First-principles data

monoclinic K6PbMgSc4S12 in No. 10 by HSE06 => unit cell volume 560.9 Å³, number of atoms in the cell 24